{"formula": "SrH2GeO2BrCl", "sg": "Cm", "xc": "MACE-MPA-0 (machine-learned potential)", "ΔE_f [eV atom⁻¹]": -1.65}
{"formula": "RuSr3N3", "sg": "Cmcm", "xc": "DFT (r2SCAN)", "max. atomic-sphere spin moment m_s [μ_B]": 0.39}
{"formula": "RhRuCa2Si2", "sg": "P-4m2", "xc": "DFT (r2SCAN)", "L* (CIELAB colour)": 73, "a* coordinate in CIELAB color space": 2, "CIELAB b*": 7, "metric chroma C*_ab": 7}
{"formula": "Ga2MnMgO6", "sg": "R3", "xc": "r2SCAN+U and HSE06", "highest thickness-shear piezoelectric coupling K² [%]": 2.2, "maximum effective transverse piezoelectric stress constant of a clamped thin film [C/m2]": 0.70, "energy harvesting figure of merit in the optimum orientation [GPa]": 4.7}